Formula, Symmetry, Theory, Real part of the dielectric function at 633 nm, Imaginary relative permittivity (2nk) at 633 nm
La2GaSi2, C2/m, r2SCAN, 4.4, 19
SmZn2Al2, I4/mmm, r2SCAN, 0.49, 25
Fe4Ni5, I4/mmm, r2SCAN, -3.9, 27
HfTiCSe, P63mc, r2SCAN, -0.14, 9.9